| compound | symmetry | theory | remark | result |
|---|---|---|---|---|
| RbNi(SeH)Se | Pnma | r²SCAN+rVV10 | - | total spin moment 0.00 μB per formula unit |
| SnMn<sub>3</sub> | P6<sub>3</sub>/mmc, No. 194 | vdW-DF3-opt2 | in its own antiferromagnetic order | total magnetic moment 0.00 μB/formula unit |
| spinel cadmium aluminate | Fd-3m, No. 227 | HSE06 | - | net magnetic moment 0.00 μB per formula unit |
| L12 Pd<sub>3</sub>Fe | - | LDA | - | total magnetic moment 4.24 μB per formula unit |